Calculated properties

SevenNet-l3i5 (machine-learned potential) run on rock-salt tin monotelluride in Fm-3m finished: unit cell volume = 263.7 Å³, number of formula units Z = 4
r²SCAN run on (H3O)Cs2HSeO4(SeO4)·H2O in P1 finished: unit cell volume (Z = 1) = 378.2 Å³
r2SCAN+rVV10 run on strontium nitride iodide (Sr2NI) in R-3m finished: unit cell volume (hexagonal axes, Z = 3) = 319.0 Å³, volume per atom = 26.58 Å³
N12 run on ordered Cs0.5Rb0.5TlHgS2 in P2 finished: cell volume V = 393.4 Å³, number of atoms in the cell = 10
GGA-PBEsol run on Sc6AlSn in P4/mmm finished: cell volume = 171.4 Å³, number of atoms in the cell = 8, volume per atom = 21.43 Å³
DFT-LDA run on Hf2CS MAX phase in P63/mmc finished: unit cell volume (Z = 2) = 113.5 Å³
r²SCAN run on CaLaNi2 in Amm2 finished: unit-cell volume (8 atoms) = 178.6 Å³
GGA-PBEsol run on MgZrPt in P-62m finished: unit-cell volume (Z = 3) = 166.4 Å³
PET-MAD-S 1.6 (machine-learned potential) run on Rb2InBiBr4Cl2 in P1 finished: unit cell volume = 378.4 Å³, number of atoms in the cell = 10, volume per atom = 37.84 Å³
HSE run on Sc4Bi2AsTe in Cmmm finished: unit cell volume = 397.3 Å³, number of atoms in the cell = 16, volume per atom = 24.83 Å³
r2SCAN0 run on Cs2HfCl4Br2 in I4/mmm finished: unit cell volume (Z = 2) = 597.6 Å³
HSE run on CoGa2Se4 in I-42m finished: volume of the unit cell (Z = 2) = 339.3 Å³
HSE06+D3 run on SiICl in P21/m finished: cell volume V = 189.5 Å³, number of formula units Z = 2, volume per atom = 31.59 Å³
MACE-MPA-0 (machine-learned potential) run on UPAs in P4/nmm finished: volume of the unit cell = 117.7 Å³, number of atoms in the cell = 6
r²SCAN run on Mo3FeNiN in P213 finished: unit cell volume = 296.4 Å³, number of atoms in the cell = 24
r²SCAN run on BaEu3Zn2 in P4mm finished: unit cell volume (6 atoms) = 202.9 Å³, volume per atom = 33.82 Å³
r²SCAN run on Gd3Pd2Rh4In3 in Imm2 finished: unit cell volume = 449.4 Å³, number of atoms in the cell = 24
r²SCAN run on Fe2CoPd in R-3m finished: volume of the conventional unit cell (hexagonal axes) = 305.0 Å³, number of atoms in the cell = 24, volume per atom = 12.71 Å³
HSEsol run on marcasite-type RuSb2 in Pnnm finished: unit cell volume (6 atoms) = 123.3 Å³
r²SCAN run on Ag2SiP2 in I-42d finished: volume of the conventional unit cell (20 atoms) = 367.0 Å³
GGA-PBEsol run on MgSe2 in C2/m finished: volume of the conventional unit cell = 145.2 Å³, number of formula units Z = 2, volume per atom = 24.20 Å³
r²SCAN run on Mg5Zn12Ga2 in C2/m finished: unit cell volume (38 atoms) = 638.4 Å³
GGA-PBEsol run on Cs3Rb2CuBiSb in R3m finished: volume of the unit cell (hexagonal axes, 24 atoms) = 994.5 Å³
BEEF-vdW run on GaBNAs in Pmc21 finished: conventional cell volume (8 atoms) = 105.8 Å³
HSE run on Ba3Au2Cd2As4 in P-3m1 finished: conventional cell volume = 303.6 Å³, number of atoms in the cell = 11
r2SCAN+rVV10 run on alpha-GaPO4 in P3121 finished: cell volume (18 atoms) = 223.9 Å³
r2SCAN+U run on CrWO4 in Cmmm finished: unit-cell volume = 128.3 Å³, number of atoms in the cell = 12
r²SCAN run on Ba2Zn2GeSi in P4mm finished: volume of the conventional unit cell = 156.5 Å³, number of formula units Z = 1, volume per atom = 26.08 Å³
PET-OMAD-S+D3(BJ) (machine-learned potential) run on Pb2AlNbO6 in P4/mmm finished: unit cell volume = 119.1 Å³, number of atoms in the cell = 10
GGA-PBEsol run on Zn4AsP7 in P1 finished: unit cell volume = 237.3 Å³, number of formula units Z = 1, volume per atom = 19.78 Å³
r²SCAN run on Be2InGa3Sn2As8 in P2 finished: unit cell volume = 371.0 Å³, number of formula units Z = 1
r²SCAN run on GaB2NAs2 in P3m1 finished: unit cell volume = 78.55 Å³, number of formula units Z = 1